Cd6S2Se3Te in #157 / MACE-MPA-0 (machine-learned potential) / unit-cell volume 357.3 Å³ / number of formula units Z 1
InScN2 in P-3m1 / r2SCAN+rVV10 / unit-cell volume 112.4 Å³ / number of atoms in the cell 8
Y2Co3Si5 in #72 / DFT-r2SCAN / unit-cell volume 587.2 Å³ / number of atoms in the cell 40
Fe2PI in #166 / DFT-PBE / unit-cell volume (hexagonal axes, Z = 3) 209.9 Å³
Mg2Hg3S4Se in #44 / DFT-HSE06 / unit-cell volume 505.8 Å³ / number of formula units Z 2 / volume per atom 25.29 Å³
MoF5 in #15 / r2SCAN+rVV10 / unit-cell volume 314.5 Å³ / number of atoms in the cell 24
Zr6C3N2 in C2/m / PET-OMAD-S (machine-learned potential) / unit-cell volume (Z = 2) 297.6 Å³ / volume per atom 13.53 Å³
Zr36BeAl17C18 in #187 / DFT-r2SCAN / unit-cell volume 1249 Å³ / number of formula units Z 1
Hg2PbBi5 in #8 / DFT-PBEsol / unit-cell volume (Z = 2) 466.7 Å³
cubic double perovskite Ba2ZnUO6 / r2SCAN+rVV10 / unit-cell volume 585.2 Å³ / number of formula units Z 4
LaPdP in #194 / DFT-r2SCAN / unit-cell volume (6 atoms) 126.8 Å³
Ti3PtZn2 in #99 / DFT-HSE06 / unit-cell volume 93.40 Å³ / number of atoms in the cell 6
K4ZnSb2 in #166 / DFT-PBEsol / unit-cell volume (hexagonal axes, Z = 3) 874.7 Å³
Sc2PdCu2 in #139 / DFT-r2SCAN / unit-cell volume (10 atoms) 160.8 Å³
C14H14N8NiO2 in #14 / r2SCAN+rVV10 / unit-cell volume 736.3 Å³ / number of formula units Z 2
K2NiF4-type Sr2VO4 / MACE-MPA-0 (machine-learned potential) / unit-cell volume (14 atoms) 192.4 Å³
CrB-type ZrNi / DFT-r2SCAN / unit-cell volume (Z = 4) 132.5 Å³
Zr4CN3 in #123 / PW91 / unit-cell volume 99.51 Å³ / number of atoms in the cell 8 / volume per atom 12.44 Å³
In3PAs2 in #156 / DFT-PBEsol / unit-cell volume (Z = 1) 163.7 Å³
Ba2SrZr3O9 in #65 / DFT-PBEsol / unit-cell volume 433.8 Å³ / number of atoms in the cell 30 / volume per atom 14.46 Å³
Ca5As4P4 in C2/m / r2SCAN+D3(BJ) / unit-cell volume (26 atoms) 607.1 Å³ / volume per atom 23.35 Å³
CaScS2 in #166 / PET-OMat-S (machine-learned potential) / unit-cell volume (hexagonal axes, 12 atoms) 241.4 Å³ / volume per atom 20.12 Å³
ZnTi2Se4 in #227 / DFT-r2SCAN / unit-cell volume (56 atoms) 1228 Å³ / volume per atom 21.92 Å³
NiAl2O in #119 / DFT-r2SCAN / unit-cell volume (32 atoms) 378.9 Å³
CSi5 in R32 / DFT-HSE06 / unit-cell volume (hexagonal axes, 36 atoms) 579.1 Å³
Zr11Te8 in #10 / r2SCAN+rVV10 / unit-cell volume 1024 Å³ / number of formula units Z 2
Hf3Ti2Al in #65 / DFT-r2SCAN / unit-cell volume 235.8 Å³ / number of formula units Z 2
cubic perovskite CsHgF3 / WC / unit-cell volume 96.22 Å³ / number of atoms in the cell 5
RbSnBr2F in #11 / r2SCAN+rVV10 / unit-cell volume (10 atoms) 281.7 Å³ / volume per atom 28.17 Å³
MoPtZn in #99 / MS1 / unit-cell volume 87.48 Å³ / number of atoms in the cell 6
Ir4Co in #87 / DFT-r2SCAN / unit-cell volume (10 atoms) 137.3 Å³
SbGa2NAs2 in Imm2 / mBEEF / unit-cell volume 250.0 Å³ / number of formula units Z 2